## ordered Mg1.5Zn2.5Ag (P-1)
r²SCAN results
energy above hull: 44 meV/atom
cohesive energy: 1.94 eV/atom
states at Fermi level: 0.23 per eV per atom
unenhanced Sommerfeld coefficient: 2.70 mJ/(mol K²)
density: 6.14 g/cm³

## SrReON2 (P1)
r²SCAN results
energy above hull: 31 meV/atom
cohesive energy: 5.68 eV/atom
states at Fermi level: 0.17 per eV per atom
unenhanced Sommerfeld coefficient: 2.00 mJ/(mol K²)
density: 8.60 g/cm³
formation energy with spin-orbit coupling: -1.314 eV/atom

## LaScZnAl (F-43m)
r²SCAN results
energy above hull: 96 meV/atom
cohesive energy: 3.60 eV/atom
states at Fermi level: 0.68 per eV per atom
unenhanced Sommerfeld coefficient: 6.40 mJ/(mol K²)
density: 4.94 g/cm³

## ZrTa3Ru4 (Pmmm)
r²SCAN results
energy above hull: 76 meV/atom
cohesive energy: 7.27 eV/atom
states at Fermi level: 0.76 per eV per atom
unenhanced Sommerfeld coefficient: 14.24 mJ/(mol K²)
density: 13.35 g/cm³
formation energy with spin-orbit coupling: -0.434 eV/atom

## TiTaRh2 (P4/mmm)
r²SCAN results
energy above hull: 13 meV/atom
cohesive energy: 6.55 eV/atom
states at Fermi level: 0.40 per eV per atom
unenhanced Sommerfeld coefficient: 3.80 mJ/(mol K²)
density: 11.92 g/cm³
formation energy with spin-orbit coupling: -0.669 eV/atom

## ZrIrPt2 (P4/mmm)
r²SCAN results
energy above hull: 29 meV/atom
cohesive energy: 7.03 eV/atom
states at Fermi level: 0.67 per eV per atom
unenhanced Sommerfeld coefficient: 6.32 mJ/(mol K²)
density: 17.54 g/cm³
formation energy with spin-orbit coupling: -0.961 eV/atom

## RbNa2Te4 (C2/c)
r2SCAN+rVV10 results
energy above hull: 73 meV/atom
cohesive energy: 2.60 eV/atom
states at Fermi level: 0.34 per eV per atom
unenhanced Sommerfeld coefficient: 5.53 mJ/(mol K²)
density: 4.49 g/cm³
formation energy with spin-orbit coupling: -0.730 eV/atom

## Ce4PSe3 (Cmmm)
r2SCAN+rVV10 results
energy above hull: 0.0 meV/atom
cohesive energy: 5.71 eV/atom
states at Fermi level: 0.64 per eV per atom
unenhanced Sommerfeld coefficient: 12.08 mJ/(mol K²)
density: 6.40 g/cm³